Calculated properties

According to r2SCAN, CaYRh2Zn (space group Imm2) has a Ca 3d PDOS at EF (states/eV/Ca atom) of 0.20, an Y 4d PDOS at EF (states/eV/Y atom) of 0.52, a Rh 4d PDOS at EF (states/eV/Rh atom) of 0.34 and a Zn 3d PDOS at EF (states/eV/Zn atom) of 0.013. According to r2SCAN, YZrCu (space group P4/nmm) has an Y 4d PDOS at EF (states/eV/Y atom) of 0.48, a Zr 4d PDOS at EF (states/eV/Zr atom) of 0.78 and a Cu 3d PDOS at EF (states/eV/Cu atom) of 0.11. According to r2SCAN, Cu4SnSb (space group F-43m) has a Cu 3d PDOS at EF (states/eV/Cu atom) of 0.079, a Sn 5s PDOS at EF (states/eV/Sn atom) of 0.11, a Sn 5p PDOS at EF (states/eV/Sn atom) of 0.38, a Sb 5s PDOS at EF (states/eV/Sb atom) of 0.065 and a Sb 5p PDOS at EF (states/eV/Sb atom) of 0.37. At the r2SCAN level, BaCaSn6 (space group P-6m2) shows a Ba 5d PDOS at EF (states/eV/Ba atom) of 0.26, a Ca 3d PDOS at EF (states/eV/Ca atom) of 0.24, a Sn 5s PDOS at EF (states/eV/Sn atom) of 0.061 and a Sn 5p PDOS at EF (states/eV/Sn atom) of 0.33. At the r2SCAN level, V4Mo (space group R-3m) shows a V 3d PDOS at EF (states/eV/V atom) of 1.23 and a Mo 4d PDOS at EF (states/eV/Mo atom) of 0.50. According to r2SCAN, HfTiIrCu (space group F-43m) has a Hf 5d PDOS at EF (states/eV/Hf atom) of 0.71, a Ti 3d PDOS at EF (states/eV/Ti atom) of 1.54, an Ir 5d PDOS at EF (states/eV/Ir atom) of 0.37 and a Cu 3d PDOS at EF (states/eV/Cu atom) of 0.19. According to r2SCAN, MnAu3 (space group I4/mmm) has a Mn 3d PDOS at EF (states/eV/Mn atom) of 0.21 and an Au 5d PDOS at EF (states/eV/Au atom) of 0.065. At the r2SCAN level, VAuGa (space group C2/m) shows a V 3d PDOS at EF (states/eV/V atom) of 0.51, an Au 5d PDOS at EF (states/eV/Au atom) of 0.072, a Ga 4s PDOS at EF (states/eV/Ga atom) of 0.043 and a Ga 4p PDOS at EF (states/eV/Ga atom) of 0.23. At the r2SCAN level, Ag6TeF12 (space group R-3) shows an Ag 4d PDOS at EF (states/eV/Ag atom) of 0.80, a Te 5s PDOS at EF (states/eV/Te atom) of 0.092, a Te 5p PDOS at EF (states/eV/Te atom) of 0.026 and a F 2p PDOS at EF (states/eV/F atom) of 0.18. According to r2SCAN, Ti4Nb2C3Sb3 (space group C2/c) has a Ti 3d PDOS at EF (states/eV/Ti atom) of 0.86, a Nb 4d PDOS at EF (states/eV/Nb atom) of 0.60, a C 2p PDOS at EF (states/eV/C atom) of 0.084, a Sb 5s PDOS at EF (states/eV/Sb atom) of 0.023 and a Sb 5p PDOS at EF (states/eV/Sb atom) of 0.35. According to r²SCAN+rVV10, AgCuAs2Se4 (space group Fmm2) has an Ag 4d PDOS at EF (states/eV/Ag atom) of 0.11, a Cu 3d PDOS at EF (states/eV/Cu atom) of 0.16, an As 4s PDOS at EF (states/eV/As atom) of 0.019, an As 4p PDOS at EF (states/eV/As atom) of 0.19 and a Se 4p PDOS at EF (states/eV/Se atom) of 0.18. According to r2SCAN, Au3Al (space group Immm) has an Au 5d PDOS at EF (states/eV/Au atom) of 0.069 and an Al 3p PDOS at EF (states/eV/Al atom) of 0.31. At the r2SCAN level, Sr12RhAu6 (space group R-3) shows a Sr 4d PDOS at EF (states/eV/Sr atom) of 0.44, a Rh 4d PDOS at EF (states/eV/Rh atom) of 0.092 and an Au 5d PDOS at EF (states/eV/Au atom) of 0.019. At the r2SCAN level, Ta4NbRu (space group P4/mmm) shows a Ta 5d PDOS at EF (states/eV/Ta atom) of 0.60, a Nb 4d PDOS at EF (states/eV/Nb atom) of 0.81 and a Ru 4d PDOS at EF (states/eV/Ru atom) of 0.30. According to r²SCAN+U+rVV10, K4Cr3Cl10 (space group I4/mmm) has a Cr 3d PDOS at EF (states/eV/Cr atom) of 0.52 and a Cl 3p PDOS at EF (states/eV/Cl atom) of 0.042. According to r2SCAN, LaPd5Ag2 (space group I4/mmm) has a La 5d PDOS at EF (states/eV/La atom) of 0.31, a La 4f PDOS at EF (states/eV/La atom) of 0.025, a Pd 4d PDOS at EF (states/eV/Pd atom) of 0.091 and an Ag 4d PDOS at EF (states/eV/Ag atom) of 0.048. At the r2SCAN level, La2RhB10 (space group Pbam) shows a La 5d PDOS at EF (states/eV/La atom) of 0.36, a La 4f PDOS at EF (states/eV/La atom) of 0.081, a Rh 4d PDOS at EF (states/eV/Rh atom) of 0.39 and a B 2p PDOS at EF (states/eV/B atom) of 0.095. At the r2SCAN level, Zr4IrCu (space group Cmmm) shows a Zr 4d PDOS at EF (states/eV/Zr atom) of 0.44, an Ir 5d PDOS at EF (states/eV/Ir atom) of 0.29 and a Cu 3d PDOS at EF (states/eV/Cu atom) of 0.063. According to r2SCAN, ThCr2Ge2 (space group I4/mmm) has a Th 6d PDOS at EF (states/eV/Th atom) of 0.22, a Th 5f PDOS at EF (states/eV/Th atom) of 0.25, a Cr 3d PDOS at EF (states/eV/Cr atom) of 0.36, a Ge 4s PDOS at EF (states/eV/Ge atom) of 0.020 and a Ge 4p PDOS at EF (states/eV/Ge atom) of 0.14. According to r2SCAN, VNi9Ge2 (space group P4/mmm) has a V 3d PDOS at EF (states/eV/V atom) of 1.02, a Ni 3d PDOS at EF (states/eV/Ni atom) of 0.36, a Ge 4s PDOS at EF (states/eV/Ge atom) of 0.005 and a Ge 4p PDOS at EF (states/eV/Ge atom) of 0.27. At the r2SCAN level, Ta5Ga3B (space group P6_3/mcm) shows a Ta 5d PDOS at EF (states/eV/Ta atom) of 0.36, a Ga 4s PDOS at EF (states/eV/Ga atom) of 0.005, a Ga 4p PDOS at EF (states/eV/Ga atom) of 0.062 and a B 2p PDOS at EF (states/eV/B atom) of 0.099. At the r2SCAN level, Ni3Sn (space group Fm-3m) shows a Ni 3d PDOS at EF (states/eV/Ni atom) of 0.69, a Sn 5s PDOS at EF (states/eV/Sn atom) of 0.041 and a Sn 5p PDOS at EF (states/eV/Sn atom) of 0.31. At the r²SCAN+rVV10 level, La6Bi2SbSe3 (space group C2/m) shows a Se 4p PDOS at EF (states/eV/Se atom) of 0.052. According to r2SCAN, Fe2CoRh6 (space group Fmmm) has a Fe 3d PDOS at EF (states/eV/Fe atom) of 0.54, a Co 3d PDOS at EF (states/eV/Co atom) of 0.88 and a Rh 4d PDOS at EF (states/eV/Rh atom) of 1.29.